DFT results

* ZnHgTe2 (space group R3m): PBEsol conventional cell volume (hexagonal axes) 372.0 Å³, number of atoms in the cell 12, volume per atom 31.00 Å³